Formula, Symmetry, Method, Remark, Result
Ti2CSb, P63/mmc, GGA-PBEsol, -, magnetic moment 0.00 μB per formula unit
SrGe3, P63/mmc, r²SCAN, -, magnetic moment 0.00 μB per formula unit
Ti3In2, R-3m, r²SCAN, doubtful; other calculations of this phase find no net moment, total magnetic moment per formula unit 1.75 μB
Co5Mn3Te8, P-4m2, r²SCAN, -, total magnetic moment 0.00 μB per formula unit
Rb2LuIO6, Fm-3m, r²SCAN, -, net moment 0.00 μB/formula unit
ZrWO4, I41/amd, r2SCAN+U, -, total magnetic moment 2.00 μB/formula unit
TaOsGe, F-43m, r²SCAN, -, total magnetic moment per formula unit 0.00 μB
beta-MnS, F-43m, vdW-DF-cx, in its own antiferromagnetic order, net moment 0.00 μB/formula unit
OsPt2Sb2As2Te2, Pbca, r2SCAN+rVV10, -, net moment 0.00 μB/formula unit
Bi2O3, P21/m, r2SCAN+D4, -, magnetic moment per formula unit 0.00 μB
PaCo2Si2, I4/mmm, r²SCAN, -, total magnetic moment 1.14 μB per formula unit
Sn2AsSe, R-3m, GGA-PBEsol, -, total magnetic moment per formula unit 0.00 μB
MoNi3As3, P63mc, r2SCAN+rVV10, -, total spin moment 0.00 μB/formula unit
CoNbO4, I41md, r²SCAN, -, magnetic moment 0.00 μB/formula unit
Ca2VO4, Pbam, r2SCAN+U, -, total magnetic moment 1.00 μB per formula unit
CsLi3Te2, C2/m, r²SCAN, -, magnetic moment 0.00 μB/formula unit